First-principles data

With PBE, we obtain for tetragonal ErBi2O4Br (space group P4/mmm) (remark: 4f moments left out) a net moment of 0.00 μB per formula unit.